{"formula": "Rh-Cu-Ag compound RhCuAg", "sg": "P4/nmm", "xc": "r²SCAN", "⟨ε2^inter⟩ (800–2500 nm)": 66}
{"formula": "MgAg₂SiTe₄ (102)", "sg": "I4̄", "xc": "r2SCAN+rVV10", "remark": "a learned potential puts a cut that couldn't be used 0.07 J/m² lower", "surface ionisation potential from a semi-local functional [eV]": 5.53, "surface electron affinity at the semilocal level [eV]": 4.20}
{"formula": "Ba-Cd-Cu compound BaCdCu", "sg": "P6̄m2", "xc": "HSE", "calculated band gap [eV]": 0.0}
{"formula": "U-Ir-Be compound U₄Ir₇Be₆", "sg": "Im3̄m", "xc": "r²SCAN", "net magnetization [μ_B/atom]": 0.0}
{"formula": "4H-AlN", "sg": "P6₃mc", "case": "substitutional C on the N site (C_N), site 2a at 0 0 0.31", "xc": "r2SCAN with HSE06 band edges", "ZPL position for electron capture by a center of charge 0 [eV]": 3.34, "reorganization energy for electron capture by the q = 0 defect [eV]": 0.77, "mean phonon energy Eph for capture of an electron by the 0 charge state [meV]": 83, "lower limit of the Huang-Rhys parameter for electron capture at q = 0": 9.3, "classical nonradiative multiphonon (NMP) barrier for electron capture in charge state 0 [eV]": 2.14, "emission peak energy for radiative electron capture in charge state 0 [eV]": 2.57}
{"formula": "Y-Pd-Ga compound Y₄Pd₂Ga₅", "sg": "P2/m", "xc": "r²SCAN", "reflectivity for light of wavelength 450 nm [%]": 49, "reflectivity for light of wavelength 550 nm [%]": 55, "reflectivity for light of wavelength 633 nm [%]": 59, "reflectivity for light of wavelength 650 nm [%]": 61}
{"formula": "Rb2AcLaSe4", "sg": "P2/m", "xc": "r2SCAN+SOC", "calculated lowest direct band-gap energy E_dir [eV]": 2.619}
{"formula": "ScZrPtPd", "case": "(110) film, about 9 Å thick, with Ni for the outermost Pd", "xc": "GGA-PBEsol", "workfunction [eV]": 3.6}
{"formula": "As₄S₃", "sg": "Pnma", "xc": "HSE06+D3", "enthalpy of formation [eV/atom]": -0.1}
{"formula": "CaO", "sg": "P63/mmc", "measured": "CaO (cubic, Fm-3m): formation enthalpy = -151.9 kcal/mol", "xc": "r²SCAN", "enthalpy of formation [eV/atom]": -3.2}
{"formula": "ordered TiP₀.₅Sb₀.₅", "sg": "P6₃/mmc", "case": "substitutional Sn on the Sb site (Sn_Sb), 1 in 8", "xc": "HSE", "electronic density of states near the Fermi level (within about 0.4 eV) [states/eV per atom]": 0.380}
{"formula": "B1 RbCl", "measured": "bulk modulus = 16.3 GPa (rock salt, 298 K, adiabatic, from single-crystal elastic constants, ultrasonic pulse)", "xc": "HSE", "compression modulus [GPa]": 15}
{"formula": "Y-Cu compound Y₃Cu₅", "sg": "Cmcm", "xc": "r²SCAN", "DOS(EF) [per eV per atom]": 0.62}
{"formula": "strontium zirconium selenide Sr₃ZrSe₅", "sg": "C2/c", "xc": "r²SCAN", "crystal density [g/cm3]": 4.48, "formation energy with respect to competing phases [meV/atom]": 115, "cohesive energy Ec [eV/atom]": 4.63}
{"formula": "Tb-Ga compound TbGa₂", "sg": "P6/mmm", "xc": "r²SCAN", "imaginary part of the interband dielectric function at 3 eV": 14, "imaginary part of the interband dielectric function at 5 eV": 10}
{"formula": "sodium thallium protactinium chloride NaTlPaCl₆", "sg": "P3̄1c", "xc": "r2SCAN+rVV10", "electric field gradient Vzz at Na [×10²¹ V/m²]": 0.073, "asymmetry parameter η of the Na EFG tensor": 0.00, "magnitude of CQ(Na) [MHz]": 0.184, "highest NQR transition frequency for Na [MHz]": 0.092, "electric field gradient Vzz at Tl [×10²¹ V/m²]": 0.82, "asymmetry parameter η of the Tl EFG tensor": 0.00}
{"formula": "δ-GeS₂", "case": "substitutional Al on the Ge site (Al_Ge)", "xc": "HSE", "remark": "further charges may be stable", "transition level ε(+/0) measured from the VBM [eV]": 0.12, "transition level ε(+/0) measured down from the CBM [eV]": 3.24, "transition level ε(0/-) measured from the VBM [eV]": 0.74, "transition level ε(0/-) measured down from the CBM [eV]": 2.61}
{"formula": "bismuth magnesium telluride Bi₂MgTe₄", "sg": "R3̄m", "xc": "r2SCAN+rVV10 shifted to the HSE06 gap", "no(589 nm)": 6.37, "nc(589 nm)": 6.38}
{"formula": "Sc-Bi compound ScBi", "sg": "P6₃/mmc", "xc": "r2SCAN+rVV10", "11 component of the elastic stiffness tensor in Voigt notation [GPa]": 99.8, "12 component of the elastic stiffness tensor in Voigt notation [GPa]": 42.6, "13 component of the elastic stiffness tensor in Voigt notation [GPa]": 46.1, "33 component of the elastic stiffness tensor in Voigt notation [GPa]": 122, "44 component of the elastic stiffness tensor in Voigt notation [GPa]": 58.4}
{"formula": "cadmium beryllium telluride Cd₃BeTe₄", "sg": "I4̄2m", "case": "native Be interstitial (Beᵢ), in the growth that favours it most", "xc": "r2SCAN+rVV10 with HSE06 band edges", "remark": "further charges may be stable", "E_form (EF at midgap) [eV]": 2.13}
{"formula": "Zr-Cu-In compound Zr₃Cu₂In₃", "sg": "P6̄2m", "xc": "r²SCAN", "Fermi-level DOS projected onto Zr 4d orbitals (per eV per Zr atom)": 1.43, "Fermi-level DOS projected onto Cu 3d orbitals (per eV per Cu atom)": 0.25, "Fermi-level DOS projected onto In 5s orbitals (per eV per In atom)": 0.011, "Fermi-level DOS projected onto In 5p orbitals (per eV per In atom)": 0.20}
{"formula": "Cs2GeP2", "sg": "Ibam", "xc": "r2SCAN+rVV10", "electric field gradient Vzz at Cs [×10²¹ V/m²]": -6.87, "asymmetry parameter η of the Cs EFG tensor": 0.99, "magnitude of CQ(Cs) [MHz]": 0.570, "highest NQR transition frequency for Cs [MHz]": 0.109, "electric field gradient Vzz at Ge [×10²¹ V/m²]": -1.64, "asymmetry parameter η of the Ge EFG tensor": 0.39}
{"formula": "CuFeBr2I2", "sg": "P1", "xc": "HSE", "calculated widest gap in the density of states around EF [eV]": 2.021, "calculated occupied-unoccupied gap [eV]": 2.021, "maximum atom-resolved spin moment [μB]": 3.930}
{"formula": "HgAg₂GeO₄", "sg": "Fmm2", "xc": "r²SCAN", "average Bader volume of Ag [Å³]": 20.0, "average Bader volume of Hg [Å³]": 20.4, "average Bader volume of Ge [Å³]": 8.0, "average Bader volume of O [Å³]": 13.4}